Q: What does HISS give for GaLiSTe in I2$_{1}$2$_{1}$2$_{1}$, #24?
A: The cell volume is 385.9 Å³ and the number of atoms in the cell is 16.

Q: What does DFT-r2SCAN give for AlIn in P4/mmm, #123?
A: The volume of the unit cell is 42.45 Å³ and the number of formula units Z is 1.